Calculated properties

Task: estimate the PBEsol+DMFT at 600 K result for sodium manganese fluoride (NaMnF4) [C2/m, #12] (double counting: following, kelvin: 600).
Answer: magnetic-ion character at the poorer band edge in DMFT, set to 0 if gapless or if a wide band determines the gap 78 %

Q: What does PBEsol+DMFT at 600 K with a fixed double counting give for YFe5Pt4 intermetallic [Cmmm, #65] (double counting: fixed, kelvin: 600)?
A: The magnetic-ion character at the poorer band edge in DMFT, set to 0 if gapless or if a wide band determines the gap is 0.0 % and the DMFT lasting moment m averaged over the Fe sites is 2.5 Bohr magnetons.

Q: What does PBEsol+DMFT at 600 K give for barium manganese oxide (BaMn2O3) [Immm, #71]?
A: The magnetic-ion character at the poorer band edge in DMFT, set to 0 if gapless or if a wide band determines the gap is 0.0 %.

Q: What does PBEsol+DMFT at 600 K give for Cr2TeO5 [P21/m, #11] (double counting: following, kelvin: 600)?
A: The magnetic-ion character at the poorer band edge in DMFT, set to 0 if gapless or if a wide band determines the gap is 74 % and the DMFT lasting moment m averaged over the Cr sites is 2.9 Bohr magnetons.